With r2SCAN, we obtain for Cu2Au3Zn4 [C2/m] a perceptual lightness L* of 86, an a* of 0.00, a b* value of 5 and a C* value in CIELAB color space of 5. With r2SCAN, we obtain for Ca3Mg3In2 [P-62m] a perceptual lightness L* of 85, an a* of 3, a b* value of 4 and a C* value in CIELAB color space of 5.